DFT results

| Crystal | Symmetry | Theory | Remark | Result |
|---|---|---|---|---|
| BeGaAlSbAsTe | P3m1 | r2SCAN+rVV10 | - | net moment per formula unit 0.00 μB |
| TiCo6Pt5 | Cmmm | AM05 | another spin order may be lower | net magnetic moment 10.05 μB/formula unit |